HSE06 hybrid DFT gives the (11$\bar{2}$0) surface of KRhSe$_{2}$ in No. 160 (7.7 Å thin film) a surface electron affinity of 3.0 eV. r2SCAN meta-GGA predicts that ZrCu2Zn in Fm-3m has a resistivity at 300 K of 20 μΩ cm. r2SCAN meta-GGA gives Co$_{2}$C in No. 60 an elastic Debye temperature of 556.7 K. r2SCAN meta-GGA gives SrHf$_{4}$(AsO$_{4}$)$_{6}$ in No. 148 a calculated band gap of 5.3 eV. r²SCAN+rVV10 gives VSbO4 in Pnna an energy of formation of -2.1 eV per atom. HSE06 hybrid DFT predicts that In$_{3}$GaAl$_{2}$N$_{6}$ in No. 156 has a lowest optical phonon at the zone centre (negative if imaginary) of 57.23 cm⁻¹. r2SCAN meta-GGA gives the Ge (001)–Pt interface an interface energy of -2.16 J/m². MACE-MPA-0 (machine-learned potential) gives BaPdNiGa in No. 160 a shear modulus (Hill average) of 19.67 GPa, a Young's modulus (Hill average) of 52.18 GPa, an elastic constant C11 of 99.50 GPa, an elastic constant C12 of 51.06 GPa, an elastic constant C13 of 20.45 GPa and an elastic constant C33 of 78.92 GPa. r²SCAN+SOC gives Pb substituting for Bi in PtPd4Bi in C2/m (1 in 6) a density of states within about 0.4 eV of the Fermi level of 0.732 states/eV per atom. HSE06 hybrid DFT predicts that SnP$_{2}$Se$_{6}$ in No. 146 has a calculated least direct gap of 1.59 eV, a calculated band gap with spin-orbit coupling of 1.33 eV and a calculated least direct gap with spin-orbit coupling of 1.48 eV. optPBE-vdW predicts that a (100) film of Ir2CoZn (about 9 Å thick, with Ni for the outermost Co) has a work function of 5.3 eV. r2SCAN meta-GGA gives Hf$_{7}$Si in No. 12 a volume of 21 Å³ per atom. HSE06 hybrid DFT predicts that Co2Pt2NiAl in C2/m (remark: doubtful: it includes the strain energy of another functional's geometry) has an energy of formation of -0.5 eV per atom. r2SCAN meta-GGA predicts that KNa$_{2}$Pu$_{2}$O$_{7}$ in No. 63 has a nearest neighbours (Pu–O) of 1.91 Å, a nearest neighbours (Na–O) of 2.24 Å and a nearest neighbours (K–O) of 2.99 Å. HSE06 hybrid DFT predicts that CaLaPt$_{2}$Zn$_{2}$ in No. 164 has a lowest optical phonon at the zone centre (negative if imaginary) of 60.03 cm⁻¹. HSE06 hybrid DFT gives Tl$_{2}$ErYSe$_{4}$ in No. 10 (remark: 4f levels left out) a calculated band gap of 1.7 eV.